First-principles data

Calculations on Na2SrMg(PO4)2 (space group C2/c) (T = 300 K) with r²SCAN yield a phonon frequency below which 50% of the heat is carried for a grain size of 100 nm of 86 1/cm and a phonon frequency below which 90% of the heat is carried for a grain size of 100 nm of 319 1/cm. Calculations on LaCr4Se8 (space group R-3m) (T = 300 K) with r²SCAN yield a phonon frequency below which 50% of the heat is carried for a grain size of 100 nm of 46 1/cm and a phonon frequency below which 90% of the heat is carried for a grain size of 100 nm of 107 1/cm.